Simulation summary

## C9H11NO3 [P1]
r²SCAN+D3(BJ) results
volume of the unit cell: 214.9 Å³
number of atoms in the cell: 24

## rhombohedral Ce2Mn8Al9 [R-3m, rhombohedral]
DFT (r2SCAN) results
volume of the unit cell (hexagonal axes, Z = 3): 966.1 Å³

## trigonal TlCoTe2 [P-3m1, trigonal]
r²SCAN+rVV10 results
volume of the unit cell: 100.5 Å³
number of atoms in the cell: 4

## MgPt2Ni [I4/mmm]
EAM (force field) results
remark: doubtful: it relaxed to a cell whose proportions differ from the given one's by over 8%
volume of the unit cell (Z = 2): 118.9 Å³